We ran r2SCAN with HSE06 band edges on the Ni(Zn) defect in BeZnSi₂P₄ (I4̄) and found that its number of singly occupied orbitals in the +1 charge state is 3, its number of singly occupied orbitals in the 0 charge state is 2, its number of singly occupied orbitals in the -1 charge state is 1 and its number of singly occupied orbitals in the -2 charge state is 0.00. When the N(Ga) defect in Zn₂GaPN₄ (I4̄) is calculated with r2SCAN with HSE06 band edges, the number of singly occupied orbitals in the +2 charge state is 0.00, the number of singly occupied orbitals in the +1 charge state is 1, the number of singly occupied orbitals in the 0 charge state is 0.00, the number of singly occupied orbitals in the -1 charge state is 1 and the number of singly occupied orbitals in the -2 charge state is 0.00. When N on S's site in Tl3SbS3 (R3m) is calculated with r2SCAN+rVV10 with HSE06 band edges (remark: further charges may be stable), the number of singly occupied orbitals in the +2 charge state is 1, the number of singly occupied orbitals in the +1 charge state is 0.00 and the number of singly occupied orbitals in the -1 charge state is 0.00. When S vacancy in BiIrS (P213) is calculated with r2SCAN with HSE06 band edges (remark: further charges may be stable), the number of singly occupied orbitals in the 0 charge state is 0.00 and the number of singly occupied orbitals in the -1 charge state is 1. When the Hfᵢ defect in orthorhombic perovskite SrHfO₃ (Pnma) is calculated with r2SCAN with HSE06 band edges, the number of singly occupied orbitals in the +4 charge state is 0.00, the number of singly occupied orbitals in the 0 charge state is 0.00, the number of singly occupied orbitals in the -1 charge state is 1 and the number of singly occupied orbitals in the -2 charge state is 2. When the Cl(O) defect in KNb₃O₈ (Cmcm) (crystallographic site 8f, atomic coordinates (0, 0.43, 0.56)) is calculated with r2SCAN with HSE06 band edges (remark: further charges may be stable), the number of singly occupied orbitals in the +1 charge state is 0.00 and the number of singly occupied orbitals in the 0 charge state is 1. When O on F's site in BaZnGaF7 (P21/c) (site 4e at 0.02 0.52 0.73) is calculated with r2SCAN with HSE06 band edges, the number of singly occupied orbitals in the +1 charge state is 2, the number of singly occupied orbitals in the 0 charge state is 1 and the number of singly occupied orbitals in the -1 charge state is 0.00. When the Rh(Hf) defect in ferroelectric orthorhombic HfO₂ is calculated with r2SCAN with HSE06 band edges (remark: further charges may be stable), the number of singly occupied orbitals in the +2 charge state is 3, the number of singly occupied orbitals in the +1 charge state is 2, the number of singly occupied orbitals in the 0 charge state is 1, the number of singly occupied orbitals in the -1 charge state is 0.00, the number of singly occupied orbitals in the -2 charge state is 1 and the number of singly occupied orbitals in the -3 charge state is 0.00. When the Oᵢ defect in Ti₃GeO₈ (C222) is calculated with r2SCAN with HSE06 band edges, the number of singly occupied orbitals in the +3 charge state is 1, the number of singly occupied orbitals in the +2 charge state is 0.00, the number of singly occupied orbitals in the 0 charge state is 0.00 and the number of singly occupied orbitals in the -2 charge state is 0.00. When the Mn(Sc) defect in Sr₃ScP₃ (P2₁/c) is calculated with r2SCAN+rVV10 with HSE06 band edges (remark: further charges may be stable), the number of singly occupied orbitals in the +2 charge state is 2, the number of singly occupied orbitals in the +1 charge state is 3, the number of singly occupied orbitals in the 0 charge state is 4 and the number of singly occupied orbitals in the -1 charge state is 5. When the Liᵢ defect in Li₂(OH)I (Pnma) is calculated with r2SCAN with HSE06 band edges (remark: further charges may be stable), the number of singly occupied orbitals in the +1 charge state is 0.00 and the number of singly occupied orbitals in the 0 charge state is 1. We ran r2SCAN with HSE06 band edges on the Si(Al) defect in Mg₃Al₁₄O₂₄ (Cm) (site 2a: 0.67 0 0.67) and found that its number of singly occupied orbitals in the +1 charge state is 0.00, its number of singly occupied orbitals in the 0 charge state is 1 and its number of singly occupied orbitals in the -1 charge state is 0.00. We ran r2SCAN with HSE06 band edges on the Li(Ti) defect in Cs₃LiTi₇O₁₆ (P1) (site 1a: 0.2 0.1 0.62) and found that its number of singly occupied orbitals in the 0 charge state is 1, its number of singly occupied orbitals in the -1 charge state is 0.00 and its number of singly occupied orbitals in the -3 charge state is 0.00. We ran r2SCAN with HSE06 band edges on the Ga(Sr) defect in Sr₅Ga₆O₁₄ (P2₁/c) (4e Wyckoff site, (x, y, z) = (0.16, 0.09, 0.47)) and found that its number of singly occupied orbitals in the +1 charge state is 0.00, its number of singly occupied orbitals in the 0 charge state is 1 and its number of singly occupied orbitals in the -1 charge state is 0.00. We ran r2SCAN with HSE06 band edges on the Zr(Ge) defect in K₂ZrGe₂O₇ (C2/c) and found that its number of singly occupied orbitals in the +1 charge state is 1, its number of singly occupied orbitals in the 0 charge state is 0.00 and its number of singly occupied orbitals in the -2 charge state is 0.00. When the V(Cd) defect in Cd₃Te₂Se (Cc) (site 4a: 0.02 0.42 0.02) is calculated with r2SCAN+rVV10 with HSE06 band edges, the number of singly occupied orbitals in the +2 charge state is 0.00, the number of singly occupied orbitals in the 0 charge state is 0.00, the number of singly occupied orbitals in the -1 charge state is 1 and the number of singly occupied orbitals in the -2 charge state is 0.00. We ran r2SCAN with HSE06 band edges on the V(N) defect in Mg₂GaSbN₄ (Pmn2₁) (site 2a: 0 0.34 0.13) (remark: further charges may be stable) and found that its number of singly occupied orbitals in the +2 charge state is 1, its number of singly occupied orbitals in the +1 charge state is 0.00 and its number of singly occupied orbitals in the 0 charge state is 1. We ran r2SCAN+rVV10 with HSE06 band edges on Se on Zn's site in MgZnSe2 (P3m1) (remark: further charges may be stable) and found that its number of singly occupied orbitals in the +2 charge state is 0.00, its number of singly occupied orbitals in the +1 charge state is 1, its number of singly occupied orbitals in the 0 charge state is 0.00 and its number of singly occupied orbitals in the -2 charge state is 0.00. When the Co(Ba) defect in tetragonal BaTiO₃ (P4mm) is calculated with r2SCAN with HSE06 band edges (remark: further charges may be stable; By its imaginary polar vibration the perfect crystal would distort at 0 K, and these numbers are for the undistorted form), the number of singly occupied orbitals in the +2 charge state is 3, the number of singly occupied orbitals in the +1 charge state is 2 and the number of singly occupied orbitals in the 0 charge state is 3. When the Hᵢ defect in CdI2-type NiO₂ is calculated with r2SCAN+rVV10 with HSE06 band edges (remark: further charges may be stable), the number of singly occupied orbitals in the +1 charge state is 0.00 and the number of singly occupied orbitals in the 0 charge state is 1. We ran r2SCAN with HSE06 band edges on the Hᵢ defect in OsSbSe (P2₁/c) and found that its number of singly occupied orbitals in the +1 charge state is 0.00, its number of singly occupied orbitals in the 0 charge state is 1 and its number of singly occupied orbitals in the -1 charge state is 0.00. We ran r2SCAN with HSE06 band edges on the Hᵢ defect in α-ZnSO₄ (remark: By its imaginary polar vibration the perfect crystal would distort at 0 K, and these numbers are for the undistorted form) and found that its number of singly occupied orbitals in the +1 charge state is 0.00, its number of singly occupied orbitals in the 0 charge state is 1 and its number of singly occupied orbitals in the -1 charge state is 0.00. We ran r2SCAN+rVV10 with HSE06 band edges on Cs vacancy in CsCuS4 (P212121) (remark: further charges may be stable) and found that its number of singly occupied orbitals in the 0 charge state is 1 and its number of singly occupied orbitals in the -1 charge state is 0.00. We ran r2SCAN with HSE06 band edges on the As(Si) defect in chalcopyrite BeSiAs₂ (I4̄2d) and found that its number of singly occupied orbitals in the +1 charge state is 0.00, its number of singly occupied orbitals in the 0 charge state is 1 and its number of singly occupied orbitals in the -1 charge state is 0.00. We ran r2SCAN with HSE06 band edges on the V(Ge) defect in Ca₄GeN₄ (P2₁/c) and found that its number of singly occupied orbitals in the +4 charge state is 0.00, its number of singly occupied orbitals in the +3 charge state is 1, its number of singly occupied orbitals in the +2 charge state is 0.00, its number of singly occupied orbitals in the +1 charge state is 1, its number of singly occupied orbitals in the 0 charge state is 0.00 and its number of singly occupied orbitals in the -1 charge state is 1. When the Sb(Sn) defect in TiSn₇O₁₆ (Immm) (4j site at (0.5, 0, 0.38)) is calculated with r2SCAN with HSE06 band edges (remark: further charges may be stable), the number of singly occupied orbitals in the +1 charge state is 0.00 and the number of singly occupied orbitals in the 0 charge state is 1. We ran r2SCAN with HSE06 band edges on Al on Ge's site in Mg2GeSiN4 (Pmn21) (remark: further charges may be stable) and found that its number of singly occupied orbitals in the 0 charge state is 1 and its number of singly occupied orbitals in the -1 charge state is 0.00. We ran r2SCAN with HSE06 band edges on the Al(Zr) defect in Sr₂Zr₃O₈ (C2/m) (site 2a: 0 0 0) (remark: further charges may be stable) and found that its number of singly occupied orbitals in the +1 charge state is 0.00, its number of singly occupied orbitals in the 0 charge state is 1 and its number of singly occupied orbitals in the -1 charge state is 0.00. We ran r2SCAN with HSE06 band edges on the Li(Mg) defect in ordered Mg₀.₂₅Zn₀.₇₅S (I4̄2m) and found that its number of singly occupied orbitals in the +1 charge state is 0.00, its number of singly occupied orbitals in the 0 charge state is 1 and its number of singly occupied orbitals in the -1 charge state is 0.00. When Cl on O's site in ZnSeO3 (Pnma) (site 8d at 0.19 0.08 0.37) is calculated with r2SCAN with HSE06 band edges, the number of singly occupied orbitals in the +1 charge state is 0.00, the number of singly occupied orbitals in the 0 charge state is 1 and the number of singly occupied orbitals in the -1 charge state is 0.00. We ran r2SCAN+rVV10 with HSE06 band edges on Al on Si's site in Si2SeS3 (Cm) (remark: further charges may be stable) and found that its number of singly occupied orbitals in the 0 charge state is 1 and its number of singly occupied orbitals in the -1 charge state is 0.00. When the Sr(K) defect in rock-salt KH is calculated with r2SCAN with HSE06 band edges, the number of singly occupied orbitals in the +1 charge state is 0.00 and the number of singly occupied orbitals in the 0 charge state is 1.